Calculated properties

* CsTlRuF6 in Imm2: r2SCAN electron DOS effective mass 21 m_0, Nc at 300 K 2.5e+21 cm⁻³, energy of the next same-spin conduction band above the lowest conduction band 0.00 eV, m*_DOS,h 24 m_0, effective valence band density of states (300 K) 2.9e+21 cm⁻³, energy separation to the next valence band of the same spin 0.02 eV
* tetragonal RaTe3 in P-421m: r2SCAN+rVV10 electron DOS effective mass 1.0 m_0, Nc at 300 K 2.5e+19 cm⁻³, ΔE to next CB 0.25 eV, hole eff. mass 1.9 m_0, m*_DOS,h 6.8 m_0, effective valence band density of states (300 K) 4.4e+20 cm⁻³
* tetragonal RbSrAs in P4/nmm: r2SCAN+rVV10 electron DOS effective mass 0.26 m_0, Nc at 300 K 3.3e+18 cm⁻³, ΔE to next CB 1.04 eV, hole eff. mass 1.2 m_0, m*_DOS,h 1.8 m_0, effective valence band density of states (300 K) 6.3e+19 cm⁻³
* NH4AlF4 in P42/mbc: r2SCAN+rVV10 electron DOS effective mass 0.54 m_0, Nc at 300 K 9.8e+18 cm⁻³, ΔE to next CB 0.81 eV, hole eff. mass 4.8 m_0, m*_DOS,h 6.9 m_0, effective valence band density of states (300 K) 4.5e+20 cm⁻³
* Ce2PbAt2 in P-3m1: r2SCAN+rVV10 electron DOS effective mass 1.2 m_0, Nc at 300 K 3.3e+19 cm⁻³, energy of the next same-spin conduction band above the lowest conduction band 0.00 eV, hole eff. mass 32 m_0, m*_DOS,h 19 m_0, effective valence band density of states (300 K) 2e+21 cm⁻³
* monoclinic C10H8O2 in P21: r2SCAN+rVV10 electron DOS effective mass 4.7 m_0, Nc at 300 K 2.6e+20 cm⁻³, ΔE to next CB 0.00 eV, hole eff. mass 3.8 m_0, m*_DOS,h 4.4 m_0, effective valence band density of states (300 K) 2.3e+20 cm⁻³
* orthorhombic Ba2CrF6 in Cmce: r2SCAN+U electron DOS effective mass 5.8 m_0, Nc at 300 K 3.5e+20 cm⁻³, energy of the next same-spin conduction band above the lowest conduction band 0.00 eV, exchange splitting between the conduction band minima of the two spin channels 0.50 eV, hole eff. mass 8.5 m_0, m*_DOS,h 8.2 m_0
* rhombohedral Rb3Sc3HfS8 in R-3m: r2SCAN+rVV10 electron DOS effective mass 0.70 m_0, Nc at 300 K 1.5e+19 cm⁻³, ΔE to next CB 0.18 eV, hole eff. mass 0.72 m_0, m*_DOS,h 1.9 m_0, effective valence band density of states (300 K) 6.7e+19 cm⁻³
* orthorhombic RbK2H3 in Immm: r2SCAN electron DOS effective mass 1.0 m_0, Nc at 300 K 2.7e+19 cm⁻³, ΔE to next CB 0.73 eV, hole eff. mass 1.6 m_0, m*_DOS,h 5.6 m_0, effective valence band density of states (300 K) 3.3e+20 cm⁻³
* orthorhombic CsTlCu2I4 in I222: r2SCAN+rVV10 electron DOS effective mass 5.7 m_0, Nc at 300 K 3.4e+20 cm⁻³, ΔE to next CB 0.14 eV, hole eff. mass 7.0 m_0, m*_DOS,h 7.6 m_0, effective valence band density of states (300 K) 5.3e+20 cm⁻³
* tetragonal K2NiF4 in I4/mmm: r2SCAN+U electron DOS effective mass 7.4 m_0, Nc at 300 K 5e+20 cm⁻³, energy of the next same-spin conduction band above the lowest conduction band 0.21 eV, hole eff. mass 40 m_0, m*_DOS,h 28 m_0, effective valence band density of states (300 K) 3.6e+21 cm⁻³
* trigonal RbNaNpCl6 in P-31c: r2SCAN+rVV10 electron DOS effective mass 23 m_0, Nc at 300 K 2.8e+21 cm⁻³, energy of the next same-spin conduction band above the lowest conduction band 0.00 eV, exchange splitting between the conduction band minima of the two spin channels 0.47 eV, m*_DOS,h 21 m_0, effective valence band density of states (300 K) 2.3e+21 cm⁻³
* K3PaBr6 in P21/c: r2SCAN+rVV10 electron DOS effective mass 0.79 m_0, Nc at 300 K 1.8e+19 cm⁻³, energy of the next same-spin conduction band above the lowest conduction band 0.01 eV, exchange splitting between the conduction band minima of the two spin channels 0.08 eV, m*_DOS,h 21 m_0, effective valence band density of states (300 K) 2.5e+21 cm⁻³
* monoclinic Na2MnGa2O6 in C2/m: r2SCAN+U electron DOS effective mass 18 m_0, Nc at 300 K 2e+21 cm⁻³, energy of the next same-spin conduction band above the lowest conduction band 0.02 eV, hole eff. mass 2.8 m_0, m*_DOS,h 3.3 m_0, effective valence band density of states (300 K) 1.5e+20 cm⁻³
* Cs3Mg2SnCl9 in P-3m1: r2SCAN+rVV10 electron DOS effective mass 0.47 m_0, Nc at 300 K 8.1e+18 cm⁻³, ΔE to next CB 0.44 eV, hole eff. mass 2.0 m_0, m*_DOS,h 4.9 m_0, effective valence band density of states (300 K) 2.8e+20 cm⁻³
* monoclinic Ti2CoIrAs2 in Pm: r2SCAN electron DOS effective mass 2.8 m_0, Nc at 300 K 1.2e+20 cm⁻³, ΔE to next CB 0.09 eV, hole eff. mass 1.3 m_0, m*_DOS,h 1.9 m_0, effective valence band density of states (300 K) 6.8e+19 cm⁻³
* trigonal CsYZnBr6 in P312: r2SCAN+rVV10 electron DOS effective mass 0.81 m_0, Nc at 300 K 1.8e+19 cm⁻³, ΔE to next CB 1.08 eV, hole eff. mass 4.5 m_0, m*_DOS,h 9.7 m_0, effective valence band density of states (300 K) 7.5e+20 cm⁻³
* monoclinic Rb3CeBi2Se6 in C2/m: r2SCAN+rVV10 electron DOS effective mass 1.2 m_0, Nc at 300 K 3.5e+19 cm⁻³, energy of the next same-spin conduction band above the lowest conduction band 0.13 eV, exchange splitting between the conduction band minima of the two spin channels 0.00 eV, m*_DOS,h 21 m_0, effective valence band density of states (300 K) 2.3e+21 cm⁻³
* Lu2Si2O7 in P-1: r2SCAN electron DOS effective mass 0.48 m_0, Nc at 300 K 8.4e+18 cm⁻³, ΔE to next CB 0.72 eV, hole eff. mass 12 m_0, m*_DOS,h 7.4 m_0, effective valence band density of states (300 K) 5e+20 cm⁻³
* cubic Ge3P4 in P-43m: r2SCAN electron DOS effective mass 0.52 m_0, Nc at 300 K 9.3e+18 cm⁻³, ΔE to next CB 0.00 eV, hole eff. mass 0.40 m_0, m*_DOS,h 2.8 m_0, effective valence band density of states (300 K) 1.2e+20 cm⁻³
* cubic Fr3GaF6 in Fm-3m: r2SCAN electron DOS effective mass 0.37 m_0, Nc at 300 K 5.5e+18 cm⁻³, ΔE to next CB 1.86 eV, hole eff. mass 2.7 m_0, m*_DOS,h 15 m_0, effective valence band density of states (300 K) 1.4e+21 cm⁻³
* triclinic C12H14Br2N2PdS in P-1: r2SCAN+rVV10 electron DOS effective mass 2.6 m_0, Nc at 300 K 1.1e+20 cm⁻³, ΔE to next CB 0.02 eV, hole eff. mass 32 m_0, m*_DOS,h 14 m_0, effective valence band density of states (300 K) 1.4e+21 cm⁻³
* beta-BaZrF6: r2SCAN electron DOS effective mass 10 m_0, Nc at 300 K 8.4e+20 cm⁻³, ΔE to next CB 0.03 eV, hole eff. mass 3.4 m_0, m*_DOS,h 5.9 m_0, effective valence band density of states (300 K) 3.6e+20 cm⁻³
* monoclinic Rb3PuF7 in Cm: r2SCAN electron DOS effective mass 33 m_0, Nc at 300 K 4.8e+21 cm⁻³, energy of the next same-spin conduction band above the lowest conduction band 0.01 eV, exchange splitting between the conduction band minima of the two spin channels 1.00 eV, m*_DOS,h 29 m_0, effective valence band density of states (300 K) 4e+21 cm⁻³
* orthorhombic Ba4CoTa10O30 in Imm2: r2SCAN+U electron DOS effective mass 1.7 m_0, Nc at 300 K 5.6e+19 cm⁻³, energy of the next same-spin conduction band above the lowest conduction band 0.28 eV, exchange splitting between the conduction band minima of the two spin channels 0.00 eV, hole eff. mass 2.5 m_0, m*_DOS,h 1.7 m_0
* YTaPt2Sn2 in Pmn21: r2SCAN electron DOS effective mass 1.4 m_0, Nc at 300 K 4e+19 cm⁻³, ΔE to next CB 0.00 eV, hole eff. mass 0.87 m_0, m*_DOS,h 1.5 m_0, effective valence band density of states (300 K) 4.4e+19 cm⁻³
* orthorhombic Na4(AsO4)(OH) in Pnma: r2SCAN electron DOS effective mass 0.47 m_0, Nc at 300 K 8.2e+18 cm⁻³, ΔE to next CB 1.83 eV, hole eff. mass 26 m_0, m*_DOS,h 26 m_0, effective valence band density of states (300 K) 3.2e+21 cm⁻³
* monoclinic RbHgFe2Cl8 in C2/m: r2SCAN+U+rVV10 electron DOS effective mass 0.42 m_0, Nc at 300 K 6.9e+18 cm⁻³, energy of the next same-spin conduction band above the lowest conduction band 4.31 eV, exchange splitting between the conduction band minima of the two spin channels 0.52 eV, hole eff. mass 6.3 m_0, m*_DOS,h 6.4 m_0
* orthorhombic Gd3ScO6 in Cmc21: r2SCAN electron DOS effective mass 4.8 m_0, Nc at 300 K 2.6e+20 cm⁻³, energy of the next same-spin conduction band above the lowest conduction band 0.37 eV, hole eff. mass 3.0 m_0, m*_DOS,h 4.7 m_0, effective valence band density of states (300 K) 2.5e+20 cm⁻³
* atacamite (Cu2(OH)3Cl): r2SCAN electron DOS effective mass 6.9 m_0, Nc at 300 K 4.5e+20 cm⁻³, energy of the next same-spin conduction band above the lowest conduction band 0.00 eV, hole eff. mass 7.3 m_0, m*_DOS,h 11 m_0, effective valence band density of states (300 K) 8.7e+20 cm⁻³
* tetragonal Cs2BaPu2O7 in I4/mmm: r2SCAN electron DOS effective mass 17 m_0, Nc at 300 K 1.7e+21 cm⁻³, energy of the next same-spin conduction band above the lowest conduction band 0.00 eV, hole eff. mass 9.7 m_0, m*_DOS,h 7.6 m_0, effective valence band density of states (300 K) 5.3e+20 cm⁻³
* trigonal LiInThBr6 in P-31c: r2SCAN+rVV10 electron DOS effective mass 31 m_0, Nc at 300 K 4.4e+21 cm⁻³, ΔE to next CB 0.00 eV, hole eff. mass 0.79 m_0, m*_DOS,h 0.76 m_0, effective valence band density of states (300 K) 1.7e+19 cm⁻³